Calculated properties

[r2SCAN meta-GGA] Sc₃Zn₄Ga₂ (space group No. 12): ρλ along the worst axis = 19.5 ×10⁻¹⁶ Ω m², spin polarization P of the electric current = -4 %
[Meep, on r2SCAN+rVV10] Hg4Se3S (space group Pmn21): wire-grid polarizer extinction ratio at 248 nm = 17.3 dB, wire-grid transmittance T at λ = 248 nm = 45 %
[r2SCAN meta-GGA] Zr₂Ir₃Si (space group No. 166): stiffness coefficient c11 = 442 GPa, stiffness coefficient c12 = 145 GPa, stiffness coefficient c13 = 146 GPa, stiffness coefficient c33 = 424 GPa, stiffness coefficient c44 = 75.1 GPa, stiffness coefficient c14 = 1.9 GPa
[r2SCAN+U] MnVP₂O₇ (space group No. 5): linear pressure coefficient of E_g = 2.1 meV/GPa, calculated volumetric deformation potential of the energy gap = -0.27 eV, calculated rate of change of the minimum vertical gap with the natural logarithm of volume = 1.34 eV, normalized volume derivative of the magnetic moment, (V/M)(dM/dV) = 0.07, B = 129 GPa
[DFT (PBEsol)] Sc₂Mn₂CSi₂ (100) surface (space group No. 139), slab thickness = 9.4 Å: magnetic moment = 0.22 μB per atom
[r2SCAN meta-GGA] WMnAs₂ (space group No. 31): E_form = -0.18 eV per atom
[r2SCAN meta-GGA] Nb₃Fe₈Zn (space group No. 160): magnetic moment = 1.30 μB per atom
[r2SCAN meta-GGA] NaAgPbF₆ (space group No. 102): principal EFG component V_zz at the Pb site = 7.55 ×10²¹ V/m², η_Q(Pb) = 0.70
[r2SCAN meta-GGA] GdNiAl₄ (space group No. 63): PDOS(E_F) of gadolinium 5d orbitals per eV per atom of Gd = 0.50, PDOS(E_F) of gadolinium 4f orbitals per eV per atom of Gd = 0.044, PDOS(E_F) of nickel 3d orbitals per eV per atom of Ni = 0.26, PDOS(E_F) of aluminum 3p orbitals per eV per atom of Al = 0.22
[r2SCAN + spin-orbit coupling] ScSb₃S₆ (space group No. 11), conduction electrons (remark: The undoped crystal's own electrons and holes change the coefficient by 10 μV/K or more up to 10¹⁸ per cm³ at 900 K, and the second set's often at heavier doping and lower temperature too. Those values hang on the gap, and on giving electrons and holes the same relaxation time. r2SCAN usually makes a gap too narrow. HSE06 gives these bands a gap of 1.38 eV): S (300 K, doping 1e+18 cm⁻³) = -504 μV/K, S (300 K, doping 1e+19 cm⁻³) = -307 μV/K, S (300 K, doping 1e+20 cm⁻³) = -122 μV/K, S (300 K, doping 1e+21 cm⁻³) = -19 μV/K
[r2SCAN+rVV10 shifted to the HSE06 gap] RaTe2 (space group C2/c): refractive index along the a axis at 589 nm = 2.39, refractive index at 589 nm for light polarized along b = 1.88, refractive index n for 589 nm light polarised normal to (001) = 2.34
[HSE06+BSE] BaAgPTe₄ (space group No. 82): electron–hole binding energy of the lowest direct excitonic state = 0.261 eV
[r2SCAN meta-GGA] Pt2Au4In (space group I4/mmm): rms Fermi velocity = 11.51 10⁵ m/s, a-axis plasma energy ħω_p = 6.84 eV, b-axis plasma frequency = 6.84 eV, Drude plasma frequency for E ∥ c = 7.21 eV
[r2SCAN, Reuss's bound at 300 K] Re₄OsC (space group No. 25): bulk modulus (Reuss bound) at 300 K calculated with r²SCAN = 399.3 GPa
[r2SCAN meta-GGA] Ga₃AlP₄ (space group No. 215): stiffness coefficient c11 = 141 GPa, stiffness coefficient c12 = 62.4 GPa, stiffness coefficient c44 = 71.1 GPa
[r2SCAN meta-GGA] HfPt₄Zn₂In (space group No. 123): real permittivity ε′ at 633 nm = 3.2, dielectric loss factor ε″ at 633 nm wavelength = 17
[r2SCAN meta-GGA] Pd3Pt2Ag3 (space group Immm): per-atom electron population of the occupied Pd(4d) states = 9.4, centre of gravity of the occupied Pd 4d states with respect to the Fermi energy = -2.12 eV, per-atom electron population of the occupied Pt(5d) states = 9.1, centre of gravity of the occupied Pt 5d states with respect to the Fermi energy = -2.57 eV, per-atom electron population of the occupied Ag(4d) states = 9.8, centre of gravity of the occupied Ag 4d states with respect to the Fermi energy = -4.23 eV
[DFT-LDA] MgZnPbVO₆ (space group No. 146): mean density of states in a window of roughly ±0.2 eV centred on E_F = 0.376 states/eV per atom
[r2SCAN meta-GGA] MgPd₁₄Ag (space group No. 38): principal EFG component V_zz at the Mg site = 0.52 ×10²¹ V/m², η_Q(Mg) = 0.56, magnitude of the Mg quadrupole coupling constant = 2.52 MHz, maximum magnesium nuclear quadrupole resonance (NQR) frequency = 0.718 MHz, principal EFG component V_zz at the Ag site = 6.52 ×10²¹ V/m², η_Q(Ag) = 0.15
[r2SCANh] Zn₈TiSn₁₅O₄₀ (space group No. 8): E_form = -1.80 eV per atom
[DFT (PBEsol)] SrAgZn₂In (space group No. 44): calculated E_g = 0.00 eV
[MACE-MPA-0 (machine-learned potential)] Sc₂ZrN₃ (space group No. 71): G_H = 164.7 GPa, modulus of elasticity (Hill average) = 393.9 GPa, Hill-averaged Poisson ratio = 0.196, longitudinal acoustic velocity (polycrystalline average) = 9.073 km/s, aggregate shear-wave velocity V_S = 5.581 km/s, Θ_D (elastic) = 808.1 K
[vdW-DF3-opt2] GaSi₅ (space group No. 164): E_form = 0.48 eV per atom
[r2SCAN+rVV10 shifted to the HSE06 gap] TlCuOsCl6 (space group C2): refractive index along the a axis at 589 nm = 0.78, refractive index at 589 nm for light polarized along b = 1.50, n (E ∥ c, λ = 589 nm) = 2.00